When rhombohedral Sc2CO (R-3m) is calculated with r2SCAN, the heat capacity at constant volume (50 K) is 4.0 J/(mol K), the heat capacity at constant volume (100 K) is 24.8 J/(mol K), the heat capacity at constant volume (200 K) is 60.4 J/(mol K), the heat capacity at constant volume (298 K) is 77.6 J/(mol K), the heat capacity at constant volume (600 K) is 93.2 J/(mol K) and the heat capacity at constant volume (1000 K) is 97.2 J/(mol K).